compound & method & remark & result \\
\hline
Sn(100) deposited on Ta2Si(112) (CuAl2 structure) & r2SCAN+rVV10 & - & work of separation 2.37 J m-2; work of adhesion (capped at twice the metal surface energy) 1.19 J m-2; Young–Dupré contact angle 0 °; separation between the metal and substrate slabs 1.75 Å \\
P42/mnm RuO2(110) on Pm-3m ScAl3(100) & r2SCAN+rVV10 & - & work of separation 4.36 J m-2; minimum interfacial distance 1.80 Å; contact potential across the interface 1.77 eV \\
Pm-3m MgAu(110) on Fm-3m Cu(111), fit 2 & r2SCAN+rVV10 & - & work of separation 2.47 J m-2; minimum interfacial distance 2.50 Å; contact potential across the interface -0.833 eV \\
SiGe(110) [F-43m]/ErAuSn(110) [F-43m] & r2SCAN+rVV10 & - & work of separation 2.05 J m-2; minimum interfacial distance 2.47 Å; interfacial dipole 1.01 eV \\
La2O3(0001) [P-3m1]/OsAs2(010) [Pnnm] & r2SCAN+rVV10 & - & work of separation 1.00 J m-2; minimum interfacial distance 2.13 Å; interfacial dipole -1.58 eV \\
Sb2Te3(0001) [R-3m]/PbS(111) [Fm-3m] & r2SCAN+rVV10 & - & work of separation 0.320 J m-2; minimum interfacial distance 3.50 Å \\
W(110) deposited on NbN(001) (rock salt structure) & r2SCAN+rVV10 & - & work of separation 3.48 J m-2; work of adhesion (capped at twice the metal surface energy) 3.48 J m-2; Young–Dupré contact angle 96 °; separation between the metal and substrate slabs 2.13 Å \\
Ar(100) [Fm-3m]/FeS2(100) [Pa-3] & r2SCAN+rVV10 & - & work of separation 0.213 J m-2; minimum interfacial distance 3.23 Å; interfacial dipole -0.599 eV \\
Y2MoO6(100) [C2/c]/Sr2ZnN2(001) [I4/mmm] & r2SCAN+rVV10 & - & work of separation 1.32 J m-2; minimum interfacial distance 2.42 Å; interfacial dipole 2.30 eV \\
HfSiS(001) [P4/nmm]/ScSe(100) [Fm-3m] & r2SCAN+rVV10 & - & work of separation 0.68 J m-2; minimum interfacial distance 2.56 Å; contact potential across the interface 1.71 eV \\
Sr3SiO5(100) [P4/ncc]/SrMg2As2(10-11) [P-3m1] & r2SCAN+rVV10 & - & work of separation 1.09 J m-2; minimum interfacial distance 1.96 Å; interfacial dipole -2.40 eV \\
P-3m1 SiTe2(10-10) on P63mc AlN(10-10) & r2SCAN+rVV10 & this method failed a lab check: work of separation & work of separation 0.880 J m-2 \\